DFT results

r2SCAN meta-GGA gives AlZn₂Mg₈ [Immm] an electronic DOS at the Fermi energy of 0.31 per eV per atom.

r2SCAN meta-GGA gives FeRu2Ir6 [C2/m] an electronic DOS at the Fermi energy of 0.89 per eV per atom.

r2SCAN meta-GGA predicts that IrMg₃ [Pnma] has an electronic DOS at the Fermi energy of 0.32 per eV per atom.

r2SCAN meta-GGA predicts that Ga₂CoFe [P4/mmm] has an electronic DOS at the Fermi energy of 0.34 per eV per atom.

r2SCAN meta-GGA gives Pd2CuAs [Fm-3m] an electronic DOS at the Fermi energy of 0.38 per eV per atom.

r2SCAN+U gives IrNiO₄ [Cmmm] an electronic DOS at the Fermi energy of 0.25 per eV per atom.

r2SCAN meta-GGA predicts that PdZrSc₄ [P4/mmm] has an electronic DOS at the Fermi energy of 0.94 per eV per atom.

r2SCAN meta-GGA gives Cu₅PtPd₄ [P4/mmm] an electronic DOS at the Fermi energy of 0.68 per eV per atom.

r2SCAN meta-GGA gives Co₅AgS₈ [F-43m] an electronic DOS at the Fermi energy of 0.32 per eV per atom.

r2SCAN meta-GGA predicts that Ba2SrPt4Sn3 [P-4m2] has an electronic DOS at the Fermi energy of 0.52 per eV per atom.

r2SCAN meta-GGA predicts that Rh₂YB [Cmcm] has an electronic DOS at the Fermi energy of 0.28 per eV per atom.

r2SCAN meta-GGA gives Al₅Y₄Si₆ [Cmc2₁] an electronic DOS at the Fermi energy of 0.38 per eV per atom.

r2SCAN meta-GGA predicts that Ca3Zn8Ga [R3m] has an electronic DOS at the Fermi energy of 0.38 per eV per atom.

r2SCAN meta-GGA gives BiGaMg₆ [Amm2] an electronic DOS at the Fermi energy of 0.30 per eV per atom.

r2SCAN meta-GGA predicts that MnZr₈ [I4/mmm] has an electronic DOS at the Fermi energy of 1.27 per eV per atom.

r2SCAN meta-GGA gives Dy2Au2Sn [P42/mnm] an electronic DOS at the Fermi energy of 0.33 per eV per atom.